InSc2S4 (Fd-3m, No. 227)
functional: r2SCAN meta-GGA
states at the Fermi level: 0.43 per eV per atom

PbGa5Ba5 (P-6m2, No. 187)
functional: r2SCAN meta-GGA
states at the Fermi level: 0.35 per eV per atom

GaIr2Mn2Ti2Ge (P-4m2, No. 115)
functional: r2SCAN meta-GGA
states at the Fermi level: 0.68 per eV per atom

NiSr2Ba (Pnna, No. 52)
functional: r2SCAN meta-GGA
states at the Fermi level: 0.44 per eV per atom

AgY8Ge3Te4 (R-3m, No. 166)
functional: r2SCAN+rVV10
states at the Fermi level: 0.43 per eV per atom

SrAu3In4 (P4/mmm)
functional: r2SCAN meta-GGA
states at the Fermi level: 0.37 per eV per atom

AlTa4C2As (P-6m2, No. 187)
functional: r2SCAN meta-GGA
states at the Fermi level: 0.32 per eV per atom

Ga2Pt3NiY2 (P3m1, No. 156)
functional: r2SCAN meta-GGA
states at the Fermi level: 0.49 per eV per atom